First-principles data

When ScTa3Ru4 [Pmmm] is calculated with r²SCAN, the total spin moment (SOC included) is 0.59 μB per formula unit.
When trigonal K3CeU2O9 [P3m1, No. 156] is calculated with r2SCAN+U, the total spin moment (SOC included) is 0.94 μB per formula unit.
We ran r²SCAN on orthorhombic YSc2Ir [Pnma, No. 62] and found that its total spin moment (SOC included) is 0.13 μB per formula unit.
When monoclinic FrMn5Te8 [C2/m, No. 12] is calculated with r2SCAN+rVV10, the total spin moment (SOC included) is 20.14 μB per formula unit.